Crystal  Space group  System  Method  Remark  Result
beta-N4Si3  P6_3/m, No. 176  substitutional P on the Si site complexed with interstitial H  HSE06 hybrid DFT  some electrons of P_Si–H_i(-4) may be the host's own; P_Si–H_i(-4) may not be converged  metastable charge-state transition level (-3/-4) referenced to the VBM 4.86 eV; metastable charge-state transition level (-3/-4) under the CBM 0.92 eV
argutite (GeO2)  -  substitutional F on the O site complexed with a Ge-site vacancy  HSE06 hybrid DFT  the host may rearrange around F_O–v_Ge(0); F_O–v_Ge can rearrange into a lower defect  metastable charge-state transition level (0/-1) referenced to the VBM 1.64 eV; metastable charge-state transition level (0/-1) under the CBM 2.10 eV
4H-CSi  -  substitutional As on the Si site complexed with substitutional P on the Si site  HSE06 hybrid DFT  -  metastable charge-state transition level (+2/+1) referenced to the VBM 2.82 eV; metastable charge-state transition level (+2/+1) under the CBM 0.32 eV; metastable charge-state transition level (+1/0) referenced to the VBM 2.81 eV; metastable charge-state transition level (+1/0) under the CBM 0.33 eV
bixbyite In2O3  -  substitutional Ti on the In site complexed with the O self-interstitial  HSE06 hybrid DFT  -  metastable charge-state transition level (+1/0) referenced to the VBM 2.58 eV; metastable charge-state transition level (+1/0) under the CBM 0.03 eV; metastable charge-state transition level (0/-1) referenced to the VBM 1.79 eV; metastable charge-state transition level (0/-1) under the CBM 0.81 eV
anatase TiO2  I41/amd  N on O's site next to Y on Ti's site  HSE06 hybrid DFT  -  metastable charge-state transition level (+3/+2) referenced to the VBM 2.40 eV; metastable charge-state transition level (+3/+2) under the CBM 1.25 eV; metastable charge-state transition level (+2/+1) referenced to the VBM 1.65 eV; metastable charge-state transition level (+2/+1) under the CBM 1.99 eV; metastable charge-state transition level (+1/0) referenced to the VBM 2.74 eV; metastable charge-state transition level (+1/0) under the CBM 0.91 eV